TM predicts that MgScZr in I4mm (remark: doubtful: it includes the strain energy of another functional's geometry) has a formation energy from the elements of -0.04 eV atom⁻¹. r²SCAN gives Y₅Al₂Bi in I4/mcm a ħω_p (intraband, unscreened) of 1.95 eV, a lowest plasmon energy of 13.21 eV, a localized surface plasmon resonance quality factor −ε1/ε2 at 633 nm of 0.14, an absorptance averaged over the solar spectrum in the opaque limit of 48 %, a luminous transmittance of a 10 nm thick film of 37 % and a width of the photon-energy range with hyperbolic dispersion of 0.00 eV. HSE06+D3 gives SrSiAs₂ in I4̄2d a net magnetization of 0.00 μB per atom. PBEsol gives Ni₃AgSn₂Sb in Cm (at 8 GPa) a density of states within about 0.2 eV of the Fermi energy of 0.425 states/eV per atom. r2SCAN with spin–orbit coupling gives electrons in Cu2CdGeSe2S2 in Fmm2 (remark: The undoped crystal's own electrons and holes change the coefficient by 10 μV/K or more up to 10¹⁸ per cm³ at 600 K and up to 10¹⁹ at 900 K, and the second set's often at heavier doping and lower temperature too. Those values hang on the gap, and on giving electrons and holes the same relaxation time. r2SCAN usually makes a gap too narrow. HSE06 gives these bands a gap of 1.19 eV) an absolute Seebeck coefficient S(T = 600 K) at doping level N = 1e+18 cm⁻³ of -299 μV/K, an absolute Seebeck coefficient S(T = 600 K) at doping level N = 1e+19 cm⁻³ of -143 μV/K and an absolute Seebeck coefficient S(T = 600 K) at doping level N = 1e+20 cm⁻³ of -76 μV/K. r²SCAN gives Sc₅Sb₄Se in R3̄m a net magnetization of 0.00 μB per atom. r²SCAN predicts that BaAg₈Zn₄ in I4/mmm has a ħω_p (intraband, unscreened) of 5.64 eV, a smallest eigenvalue of the unscreened plasma frequency tensor of 5.37 eV, a lowest plasmon energy of 7.43 eV, a localized surface plasmon resonance quality factor −ε1/ε2 at 633 nm of 1.6, an absorptance averaged over the solar spectrum in the opaque limit of 21 % and a luminous transmittance of a 10 nm thick film of 34 %. r²SCAN predicts that Nd₂SiO₄Se in Pbcm has a hole effective mass along b of 0.35 m_0 and a mh* (∥ a) of 22 m_0. HSE06 predicts that a random alloy of In₀.₈₈₉Ga₀.₁₁₁As in F4̄3m has a calculated band gap with SOC of 0.39 eV and a calculated Eg bowing factor of 0.48 eV. r2SCAN+rVV10 gives Ti₂NbO in P2₁ a mean atomic volume of 13.5 A^3/atom. r2SCAN with HSE06 band edges gives a Sn self-interstitial in MgSn₂O₅ in Cmcm (at the chemical potential limit most favorable to the defect) (remark: further charges may be stable) a formation energy in the +3 charge state with the Fermi level at the valence band maximum of -5.84 eV, a formation energy in the +2 charge state with the Fermi level at the valence band maximum of -4.22 eV and a formation energy in the 0 charge state with the Fermi level at the valence band maximum of 2.74 eV. r2SCAN+rVV10 predicts that the In₄SbAs₃ (010) surface in Pmn2₁ has a surface energy per unit area of 0.55 J m-2. r²SCAN predicts that magnesium pyrovanadate in P1̄ has a phonon free energy Fph(50 K) of 76 meV/atom, a phonon free energy Fph(100 K) of 75 meV/atom, a phonon free energy Fph(200 K) of 68 meV/atom, a phonon free energy Fph(298 K) of 53 meV/atom, a phonon free energy Fph(600 K) of -26 meV/atom and a phonon free energy Fph(1000 K) of -185 meV/atom. r²SCAN gives LiSeF₅ in Cc a hole eff. mass (3° from [101̄]) of 4.0 m_0 and a hole eff. mass (11° from [101]) of 38 m_0. HSE06 with spin–orbit coupling gives electrons in ZnGaAsS in R3m a maximum S²σ/τ at 300 K of 3.9 ×10¹⁰ W/(m K² s), a maximum S²σ/τ at 600 K of 15 ×10¹⁰ W/(m K² s) and a maximum S²σ/τ at 900 K of 36 ×10¹⁰ W/(m K² s). r2SCAN+U gives Ni5(PO4)2(P2O7)2 in P21/c a net magnetization of 0.30 μB per atom. r²SCAN predicts that ScMnCoP₂ in I4̄m2 has a ħω_p (intraband, unscreened) of 3.82 eV, a smallest eigenvalue of the unscreened plasma frequency tensor of 3.35 eV, a lowest plasmon energy of 20.46 eV, an absorptance averaged over the solar spectrum in the opaque limit of 49 %, a luminous transmittance of a 10 nm thick film of 32 % and a width of the photon-energy range with hyperbolic dispersion of 0.00 eV. r2SCAN+rVV10 predicts that Ta3VIr2 in Fmm2 (on the lattice of Ta3VCo2) has a density of states within about 0.2 eV of the Fermi energy of 0.648 states/eV per atom. r²SCAN gives Tl3Nb on amorphous ZrO2 (remark: a learned potential made the glass) a work function of the metal surface exposed by separating the interface of 3.634 eV and a W_sep (unrelaxed) of 0.448 J m-2. r2SCAN with HSE06 band edges predicts that Dy on the Zn site in ZnRhF₅ in C2/c (at the chemical potential limit most favorable to the defect) (remark: further charges may be stable) has a formation energy in the +1 charge state with the Fermi level at the valence band maximum of -1.14 eV and a formation energy in the 0 charge state with the Fermi level at the valence band maximum of 0.91 eV. SOGGA11 predicts that Ga₃AlNSbAs₂ in Pm has a mean atomic volume of 20.5 A^3/atom. r²SCAN predicts that dysprosium oxysulfide in P3̄m1 has a 298 K rms displacement ⟨u_c²⟩^(1/2) of dysprosium atoms of 0.063 Å, a Dy RMS displacement ⊥ c at 298 K of 0.062 Å, a 298 K rms displacement ⟨u_c²⟩^(1/2) of oxygen atoms of 0.071 Å, an O RMS displacement ⊥ c at 298 K of 0.073 Å, a 298 K rms displacement ⟨u_c²⟩^(1/2) of sulfur atoms of 0.068 Å and a S RMS displacement ⊥ c at 298 K of 0.074 Å. r2SCAN+rVV10 predicts that Fr₂PoBr₂Cl₄ in I4/mmm has a Br quadrupolar coupling magnitude of 241 MHz, a highest NQR transition frequency for Br of 121 MHz, a Vzz(Cl) of 14.1 ×10²¹ V/m², a quadrupole asymmetry parameter for chlorine of 0.05, a Cl quadrupolar coupling magnitude of 27.9 MHz and a highest NQR transition frequency for Cl of 13.9 MHz. r2SCAN+rVV10 gives SrAu₂Se₂ in I4₁/amd a frequency of the highest phonon mode of 257 cm^-1 and a maximum ωLO(Γ) of 257 cm^-1.